TmRh2Si2 (I4/mmm) / r²SCAN / colour CIELAB (L*) 79 / colour CIELAB (a*) -4 / colour CIELAB (b*) 10 / colour CIELAB (C*) 11
Ag3TaS4 (P-43n) / r²SCAN / magnetic moment 0.00 μB/atom
VRh4Zn2Ga (P4/mmm) / r²SCAN / field gradient Vzz (V) 1.01 ×10²¹ V/m² / field gradient's asymmetry (V) 0.00 / quadrupole coupling size (V) 1.28 MHz / highest NQR line (V) 0.273 MHz / field gradient Vzz (Rh) 3.28 ×10²¹ V/m² / field gradient's asymmetry (Rh) 0.73
CdSnP14 (Pnma) / r2SCAN + SOC / valence spin splitting 0.00 meV / valence spin splitting coefficient α 0.00 eV Å / conduction spin splitting 0.00 meV / conduction spin splitting coefficient α 0.00 eV Å
PtAu4 (I4/m) / HSE (remark: doubtful) / density of states within about 0.4 eV of the Fermi level 0.291 states/eV per atom
La8As4PS3 (R-3m) / r²SCAN / resistivity rise at 300 K 0.36 % per K / resistivity at 77 K 3.3 μΩ cm / resistivity of 8nm wire along best of three axes at 300 K 52 μΩ cm / current weighted mean free path at 300 K 11 nm / Drude lifetime at 300 K 16 fs / electronic thermal conductivity by Wiedemann Franz at 300 K 34 W/(m K)
MgGaAlTe4 (I-4) / r2SCAN+rVV10 / hole mass (in the ab plane) 0.96 m_e / hole mass (along c) 0.84 m_e
Fe2Ni (Cmcm) / r²SCAN / mean Bader charge (Fe) 0.20 e / mean Bader charge (Ni) -0.41 e
RuPt5 (P4/mmm) / r²SCAN / states at Fermi level with spin-orbit coupling 1.27 per eV per atom / cohesive energy with spin-orbit coupling 5.31 eV/atom
CsLiSO4 (F-43m) / GGA-PBEsol / static dielectric constant 6.0
La2Cu3AlSn4 (P-4m2) / HSE / calculated band gap 0.00 eV
YCr(BO3)2 (R-3) / r2SCAN+U / mean spins with what they induce (Cr) 3 μB